When N_O in MgBa2Ge2O7 [P-42_1m, no. 113] (Wyck. 2c, x/a = 0, y/b = 0.5, z/c = 0.84) is calculated with r2SCAN with HSE06 band edges, the ZPL energy for electron capture by the 0 charge state is 3.01 eV, the relaxation energy for electron capture in charge state 0 is 1.11 eV, the mean phonon energy Eph for capture of an electron by the 0 charge state is 58 meV, the lower limit of the Huang-Rhys parameter for electron capture at q = 0 is 19.2, the classical nonradiative multiphonon (NMP) barrier for electron capture in charge state 0 is 0.80 eV and the luminescence peak if a centre of charge 0 captures an electron radiatively is 1.89 eV.
When F_Se in ordered CuBSe0.5S1.5 [C2, no. 5] is calculated with r2SCAN with HSE06 band edges, the 0–0 transition energy for hole capture starting from charge state 0 is 1.53 eV, the relaxation energy for hole capture in charge state 0 is 0.30 eV, the average phonon energy ⟨ħω⟩ for hole trapping at a defect of charge 0 is 53 meV, the lower bound to the Huang-Rhys S factor for hole capture at a centre in charge state 0 is 5.7, the classical nonradiative hole-trapping barrier (defect charge 0 before capture) is 1.25 eV and the peak emission energy Eem for hole capture at charge 0 (if radiative) is 1.23 eV.
When Pb_Bi in Bi2S6O21 [P-1, no. 2] (2i position, fractional coordinates 0.08, 0.09, 0.26) is calculated with r2SCAN with HSE06 band edges (remark: further charges may be stable), the ZPL energy for electron capture by the 0 charge state is 4.14 eV, the relaxation energy for electron capture in charge state 0 is 1.58 eV, the mean phonon energy Eph for capture of an electron by the 0 charge state is 79 meV, the classical nonradiative multiphonon (NMP) barrier for electron capture in charge state 0 is 1.04 eV, the luminescence peak if a centre of charge 0 captures an electron radiatively is 2.56 eV and the emission linewidth at 300 K for electron capture by the 0 charge state is 0.87 eV.
We ran r2SCAN+rVV10 with HSE06 band edges on As_Ge in MgGeSb2 [I-42d, no. 122] and found that its 0–0 transition energy for hole capture starting from charge state 0 is 0.54 eV, its relaxation energy for hole capture in charge state 0 is 0.09 eV, its peak emission energy Eem for hole capture at charge 0 (if radiative) is 0.45 eV and its photoluminescence linewidth at 300 K for recombination of a valence-band hole with the defect in charge state 0 is 0.16 eV.
We ran r2SCAN+rVV10 with HSE06 band edges on V_Al in chalcopyrite In0.5Al0.5As (remark: further charges may be stable) and found that its ZPL energy for electron capture by the -1 charge state is 1.06 eV, its relaxation energy for electron capture in charge state -1 is 0.13 eV, its mean phonon energy Eph for capture of an electron by the -1 charge state is 25 meV, its lower limit of the Huang-Rhys parameter for electron capture at q = -1 is 5.3, its classical nonradiative multiphonon (NMP) barrier for electron capture in charge state -1 is 1.66 eV and its luminescence peak if a centre of charge -1 captures an electron radiatively is 0.93 eV.
When Nb_Ti in TiAs2O7 [C2/c, no. 15] is calculated with r2SCAN with HSE06 band edges, the 0–0 transition energy for hole capture starting from charge state 0 is 3.80 eV, the relaxation energy for hole capture in charge state 0 is 0.78 eV, the average phonon energy ⟨ħω⟩ for hole trapping at a defect of charge 0 is 95 meV, the lower bound to the Huang-Rhys S factor for hole capture at a centre in charge state 0 is 8.3, the classical nonradiative hole-trapping barrier (defect charge 0 before capture) is 2.90 eV and the peak emission energy Eem for hole capture at charge 0 (if radiative) is 3.01 eV.
We ran r2SCAN with HSE06 band edges on V_Al in Al3BC3 [P6_3cm, no. 185] (Wyck. 6c, x/a = 0.35, y/b = 0, z/c = 0.89) (remark: further charges may be stable) and found that its ZPL energy for electron capture by the -1 charge state is 1.43 eV, its relaxation energy for electron capture in charge state -1 is 0.32 eV, its mean phonon energy Eph for capture of an electron by the -1 charge state is 88 meV, its lower limit of the Huang-Rhys parameter for electron capture at q = -1 is 3.6, its classical nonradiative multiphonon (NMP) barrier for electron capture in charge state -1 is 0.97 eV and its luminescence peak if a centre of charge -1 captures an electron radiatively is 1.11 eV.
We ran r2SCAN with HSE06 band edges on Al_i in tetragonal ZrO2 (remark: further charges may be stable) and found that its 0–0 transition energy for hole capture starting from charge state +2 is 4.86 eV, its relaxation energy for hole capture in charge state +2 is 1.02 eV, its average phonon energy ⟨ħω⟩ for hole trapping at a defect of charge +2 is 71 meV, its lower bound to the Huang-Rhys S factor for hole capture at a centre in charge state +2 is 14.3, its classical nonradiative hole-trapping barrier (defect charge +2 before capture) is 3.61 eV and its peak emission energy Eem for hole capture at charge +2 (if radiative) is 3.84 eV.
We ran r2SCAN with HSE06 band edges on F_S in IrSbS [Pbca, no. 61] (remark: further charges may be stable) and found that its 0–0 transition energy for hole capture starting from charge state 0 is 1.31 eV, its relaxation energy for hole capture in charge state 0 is 0.10 eV, its peak emission energy Eem for hole capture at charge 0 (if radiative) is 1.21 eV and its photoluminescence linewidth at 300 K for recombination of a valence-band hole with the defect in charge state 0 is 0.17 eV.
When O vacancy in LaTaO4 [Cmc21] (site 4a at 0 0.09 0.58) is calculated with HSE06 (remark: further charges may be stable; The perfect crystal gains by a distortion that a defect or a carrier set off in the larger supercell, so it is probably unstable at 0 K, and these numbers are for the undistorted form), the 0–0 transition energy for hole capture starting from charge state +1 is 4.09 eV, the relaxation energy for hole capture in charge state +1 is 1.24 eV, the average phonon energy ⟨ħω⟩ for hole trapping at a defect of charge +1 is 55 meV, the lower bound to the Huang-Rhys S factor for hole capture at a centre in charge state +1 is 22.4, the classical nonradiative hole-trapping barrier (defect charge +1 before capture) is 1.64 eV and the peak emission energy Eem for hole capture at charge +1 (if radiative) is 2.85 eV.
We ran r2SCAN with HSE06 band edges on interstitial Ge in Zr3GeO8 [I-42m] (remark: further charges may be stable) and found that its ZPL energy for electron capture by the +3 charge state is 2.87 eV and its mean phonon energy Eph for capture of an electron by the +3 charge state is 56 meV.
When Ta_Ti in TiBa2S4 [Pnma, no. 62] is calculated with r2SCAN+rVV10 with HSE06 band edges (remark: further charges may be stable), the 0–0 transition energy for hole capture starting from charge state 0 is 2.61 eV, the relaxation energy for hole capture in charge state 0 is 0.44 eV, the average phonon energy ⟨ħω⟩ for hole trapping at a defect of charge 0 is 32 meV, the lower bound to the Huang-Rhys S factor for hole capture at a centre in charge state 0 is 13.5, the classical nonradiative hole-trapping barrier (defect charge 0 before capture) is 2.71 eV and the peak emission energy Eem for hole capture at charge 0 (if radiative) is 2.17 eV.